ZrTaSi<sub>2</sub> (R-3m, no. 166) by PBEsol => lattice constant a 3.686 Å, lattice constant c 18.10 Å, density 7.683 g/cm³, mean distance to the nearest neighbour 2.586 Å
Cs<sub>2</sub>ZnHfS<sub>4</sub> (Fddd, no. 70) by PBE => density 3.83 g/cm³, energy above competing phases 26 meV/atom, cohesive energy 3.98 eV/atom
BaCd (Pm-3m) by PET-OMAD-S (machine-learned potential) => volume 35.8 Å³/atom
CrAsS<sub>4</sub>, 2D form by r²SCAN (remark: not the ground state) => magnetic moment 0.50 μB/atom
iron(III) arsenate (I4<sub>1</sub>md, no. 109), transition: Néel by r²SCAN+rVV10 fit to orders, Monte Carlo => Néel temperature by the fit to orders 223 K
MgFeO<sub>2</sub> (C2/m, no. 12), double counting: following, kelvin: 600 by PBEsol+DMFT at 600 K, paramagnetic => gap of the paramagnet by DMFT 3.1 eV, paramagnet's largest lasting local moment along one axis by DMFT 3.9 μB, largest instantaneous local moment along one axis by DMFT 3.88 μB
Li<sub>2</sub>CaCr<sub>2</sub>O<sub>8</sub> (P-3, no. 147) by r²SCAN => magnetic moment 0.00 μB/atom
Ba<sub>8</sub>PbGe<sub>3</sub> (Pm, no. 6) by PET-OMAD => rise of pressure for each kelvin at fixed volume and 300 K by a learned potential 1.15 MPa/K